At the r²SCAN level, Y5P4S (I4/m) shows a resistivity rise at 300 K of 0.39 % per K, a resistivity at 77 K of 1.6 μΩ cm, a resistivity of 8nm wire along best of three axes at 300 K of 38 μΩ cm, a current weighted mean free path at 300 K of 19 nm, a Drude lifetime at 300 K of 23 fs and an electronic thermal conductivity by Wiedemann Franz at 300 K of 46 W/(m K).
According to r²SCAN, MgCu4Sn (F-43m) has a resistivity rise at 300 K of 0.35 % per K, a resistivity at 77 K of 1.8 μΩ cm, a resistivity of 8nm wire along best of three axes at 300 K of 38 μΩ cm, a current weighted mean free path at 300 K of 26 nm, a Drude lifetime at 300 K of 28 fs and an electronic thermal conductivity by Wiedemann Franz at 300 K of 76 W/(m K).
According to r²SCAN, Sc4SeS3 (P63/mmc) has a resistivity rise at 300 K of 0.37 % per K, a resistivity at 77 K of 7.5 μΩ cm, a resistivity of 8nm wire along best of three axes at 300 K of 63 μΩ cm, a current weighted mean free path at 300 K of 4.4 nm, a Drude lifetime at 300 K of 10 fs and an electronic thermal conductivity by Wiedemann Franz at 300 K of 13 W/(m K).
At the r²SCAN level, Ti4GeC3 (P63/mmc) shows a resistivity rise at 300 K of 0.45 % per K, a resistivity at 77 K of 1.9 μΩ cm, a resistivity of 8nm wire along best of three axes at 300 K of 36 μΩ cm, a current weighted mean free path at 300 K of 9.2 nm, a Drude lifetime at 300 K of 16 fs and an electronic thermal conductivity by Wiedemann Franz at 300 K of 36 W/(m K).
At the r²SCAN level, tetragonal YC2 (I4/mmm) shows a resistivity rise at 300 K of 0.40 % per K, a resistivity at 77 K of 1.9 μΩ cm, a resistivity of 8nm wire along best of three axes at 300 K of 18 μΩ cm, a current weighted mean free path at 300 K of 7.7 nm, a Drude lifetime at 300 K of 7.0 fs and an electronic thermal conductivity by Wiedemann Franz at 300 K of 51 W/(m K).
At the r²SCAN level, BaCaMg17 (R3m) shows a resistivity rise at 300 K of 0.37 % per K, a resistivity at 77 K of 3.9 μΩ cm, a resistivity of 8nm wire along best of three axes at 300 K of 46 μΩ cm, a current weighted mean free path at 300 K of 8.3 nm, a Drude lifetime at 300 K of 14 fs and an electronic thermal conductivity by Wiedemann Franz at 300 K of 28 W/(m K).
According to PBEsol + SOC, eta-AuSn4 (Ccce) has a resistivity rise at 300 K of 0.34 % per K, a resistivity at 77 K of 6.8 μΩ cm, a resistivity of 8nm wire along best of three axes at 300 K of 43 μΩ cm, a current weighted mean free path at 300 K of 5.4 nm, a Drude lifetime at 300 K of 5.9 fs and an electronic thermal conductivity by Wiedemann Franz at 300 K of 24 W/(m K).
According to r²SCAN, Hf5ZnSb3 (P63/mcm) has a resistivity rise at 300 K of 0.35 % per K, a resistivity at 77 K of 9.5 μΩ cm, a resistivity of 8nm wire along best of three axes at 300 K of 61 μΩ cm, a current weighted mean free path at 300 K of 5.7 nm, a Drude lifetime at 300 K of 13 fs and an electronic thermal conductivity by Wiedemann Franz at 300 K of 15 W/(m K).
At the r²SCAN level, RuO3 (P6322) shows a resistivity rise at 300 K of 0.51 % per K, a resistivity at 77 K of 1.7 μΩ cm, a resistivity of 8nm wire along best of three axes at 300 K of 38 μΩ cm, a current weighted mean free path at 300 K of 7.1 nm, a Drude lifetime at 300 K of 22 fs and an electronic thermal conductivity by Wiedemann Franz at 300 K of 19 W/(m K).
At the r²SCAN level, Ca2Cu6P5 (I4/mmm) shows a resistivity rise at 300 K of 0.36 % per K, a resistivity at 77 K of 7.1 μΩ cm, a resistivity of 8nm wire along best of three axes at 300 K of 65 μΩ cm, a current weighted mean free path at 300 K of 10 nm, a Drude lifetime at 300 K of 13 fs and an electronic thermal conductivity by Wiedemann Franz at 300 K of 19 W/(m K).
According to r²SCAN, SrMg (Pm-3m) has a resistivity rise at 300 K of 0.35 % per K, a resistivity at 77 K of 3.5 μΩ cm, a resistivity of 8nm wire along best of three axes at 300 K of 29 μΩ cm, a current weighted mean free path at 300 K of 8.2 nm, a Drude lifetime at 300 K of 12 fs and an electronic thermal conductivity by Wiedemann Franz at 300 K of 39 W/(m K).
At the r²SCAN level, CuAu3 (Pm-3m) shows a resistivity rise at 300 K of 0.34 % per K, a resistivity at 77 K of 1.1 μΩ cm, a resistivity of 8nm wire along best of three axes at 300 K of 18 μΩ cm, a current weighted mean free path at 300 K of 23 nm, a Drude lifetime at 300 K of 18 fs and an electronic thermal conductivity by Wiedemann Franz at 300 K of 150 W/(m K).
According to r²SCAN, Hf2V3Co (R-3m) has a resistivity rise at 300 K of 0.38 % per K, a resistivity at 77 K of 4.5 μΩ cm, a resistivity of 8nm wire along best of three axes at 300 K of 45 μΩ cm, a current weighted mean free path at 300 K of 7.9 nm, a Drude lifetime at 300 K of 19 fs and an electronic thermal conductivity by Wiedemann Franz at 300 K of 21 W/(m K).
At the r²SCAN level, Y3Ag2Al7 (R-3m) shows a resistivity rise at 300 K of 0.38 % per K, a resistivity at 77 K of 2.8 μΩ cm, a resistivity of 8nm wire along best of three axes at 300 K of 40 μΩ cm, a current weighted mean free path at 300 K of 11 nm, a Drude lifetime at 300 K of 17 fs and an electronic thermal conductivity by Wiedemann Franz at 300 K of 35 W/(m K).
At the r²SCAN level, ErNi4As2 (P42/mnm) shows a resistivity rise at 300 K of 0.36 % per K, a resistivity at 77 K of 5.8 μΩ cm, a resistivity of 8nm wire along best of three axes at 300 K of 33 μΩ cm, a current weighted mean free path at 300 K of 5.0 nm, a Drude lifetime at 300 K of 15 fs and an electronic thermal conductivity by Wiedemann Franz at 300 K of 19 W/(m K).
At the r²SCAN level, PrNi2B2C (I4/mmm) shows a resistivity rise at 300 K of 0.42 % per K, a resistivity at 77 K of 1.9 μΩ cm, a resistivity of 8nm wire along best of three axes at 300 K of 25 μΩ cm, a current weighted mean free path at 300 K of 7.9 nm, a Drude lifetime at 300 K of 13 fs and an electronic thermal conductivity by Wiedemann Franz at 300 K of 45 W/(m K).